At the r2SCAN+U+rVV10 level, MnPuCl5 (C2/c) shows a spontaneous magnetization of 0.55 T. At the DFT (r2SCAN) level, VFe5 (P4/mmm) shows a spontaneous magnetization of 1.74 T and a spin polarization at EF of -24 %.